DFT results

- AlSc3Ru2 in P4/mmm: PBEsol+DMFT maximum long-time d-shell magnetic moment in the paramagnetic phase 0.032 μ_B, maximum equal-time d-shell moment 1.437 μ_B, m*/m_band 1.048
- SrCaCoMoO6 in P42/m: PBEsol+DMFT maximum long-time d-shell magnetic moment in the paramagnetic phase 2.791 μ_B, maximum equal-time d-shell moment 2.839 μ_B